{"compound": "Y3IrPd2Sn3", "space_group": "P-62m", "method": "DFT (r2SCAN)", "energy above hull [meV/atom]": 0.0, "cohesive energy [eV/atom]": 5.14, "states at Fermi level [per eV per atom]": 0.43, "unenhanced Sommerfeld coefficient [mJ/(mol K²)]": 9.18, "density [g/cm³]": 8.80, "formation energy with spin-orbit coupling [eV/atom]": -0.974}
{"compound": "NiPd₂Cu", "space_group": "#166", "method": "DFT (r2SCAN)", "energy above hull [meV/atom]": 59, "cohesive energy [eV/atom]": 4.20, "states at Fermi level [per eV per atom]": 0.73, "unenhanced Sommerfeld coefficient [mJ/(mol K²)]": 6.88, "density [g/cm³]": 10.48}
{"compound": "InCr₄Se₈", "space_group": "#216", "method": "DFT (r2SCAN)", "energy above hull [meV/atom]": 0.0, "cohesive energy [eV/atom]": 3.59, "states at Fermi level [per eV per atom]": 0.61, "unenhanced Sommerfeld coefficient [mJ/(mol K²)]": 18.6, "density [g/cm³]": 5.32}
{"compound": "Pt₁₂AgGa₃", "space_group": "#123", "method": "DFT (r2SCAN)", "energy above hull [meV/atom]": 43, "cohesive energy [eV/atom]": 5.30, "states at Fermi level [per eV per atom]": 0.90, "unenhanced Sommerfeld coefficient [mJ/(mol K²)]": 33.8, "density [g/cm³]": 18.25, "formation energy with spin-orbit coupling [eV/atom]": -0.300}